First-principles data

Within HSE, ZnMnGe (P4/nmm, no. 129) (remark: not the ground state) is found to have a lowest optical phonon at the zone centre (negative if imaginary) of 68.30 cm⁻¹.
W2VB4 (Immm, no. 71) was studied in r²SCAN, where its mean interband ε2 from 800 to 2500 nm equals 64.
a P4mm BaTiO3(100)/C2/c Ba2ZnO3(001) stack was studied in r2SCAN+rVV10, where its work of separation equals 1.74 J/m², its shortest distance across equals 1.84 Å and its interface dipole equals 1.51 eV.
Within r²SCAN, a NbTa2VC4(11-20) slab (R-3m, no. 166) (6.2 Å slab) is found to have a mean distance to the nearest neighbour of 2.059 Å, a distance between the film's outermost nuclei of 4.731 Å and a shortest distance between two atoms of 1.934 Å.